Calculated properties

Compound  Space group  System  Method  Remark  Result
Ba4Sb4Ti  P42/nmc, #137  Al(Ti)  r²SCAN+rVV10 with HSE06 band edges  further charges may be stable  N_unpaired (q = 0) 1; N_unpaired (q = -1) 0.00
O4SiSn  P63, #173  -  DFT (LDA)  -  theoretical band-gap energy 3.10 eV
LiZr5P6  C2/m  -  DFT-r2SCAN  -  plasma energy ħω_p 4.32 eV; rms band velocity at the Fermi level 6.37 ×10⁵ m/s; ρ0 × λ 17.6 ×10⁻¹⁶ Ω m²; lowest Drude plasma frequency 4.04 eV; ωp,max 4.81 eV; product of bulk resistivity and mean free path (ρ0λ) along the optimal axis 14.6 ×10⁻¹⁶ Ω m²
GeS2Se4Sn2  C2/m, #12  2D sheet, 1-layer slab  r²SCAN+D3(BJ)-ATM  -  energy of cleavage 0.25 J m⁻²
C5H12MnN2O9  P-1, #2  -  r²SCAN+U+rVV10  -  shear modulus 9.7 GPa; modulus of elasticity 25.7 GPa; negative ratio of transverse to axial strain 0.33; density ρ 1.87 g cm⁻³; bulk modulus −V(∂P/∂V) 19.4 GPa; universal elastic anisotropy index 6.7
BCaLuO4  Pnma, #62  -  DFT-r2SCAN  -  E_above_hull 0.0 meV per atom; cohesive energy (E_coh) 6.80 eV per atom; density ρ 5.57 g cm⁻³
β-SbO2  C2/c  at 300 K  DFT-r2SCAN  -  median phonon mean free path for heat conduction 74 nm; median group velocity of heat-carrying phonons 3.0 km s⁻¹; median lifetime of the phonons responsible for heat conduction 22 ps
Sr3Pt7Al2  R-3m  -  DFT-r2SCAN  -  volume per atom 19.2 Å³ per atom
BrNdO  P4/nmm, #129  -  DFT-r2SCAN  -  electron mass m* in the basal (ab) plane 0.96 m0; electron effective mass me* along the c direction 0.96 m0
glassy Ge0.43Se0.4S0.17  -  -  r²SCAN+rVV10  a learned potential made the glass  mean Born effective charge of germanium 2.26 e; mean Born effective charge of sulfur -1.94 e; mean Born effective charge of selenium -1.61 e
BrI5K6  C2/m, #12  -  r²SCAN+rVV10  -  energy separation between the two highest valence bands 0.00 eV
AgDyIn2  I4/mmm, #139  -  DFT-r2SCAN  -  r2SCAN-calculated λ × mean-squared phonon energy 38 meV²; ω_log (r2SCAN) 9.4 meV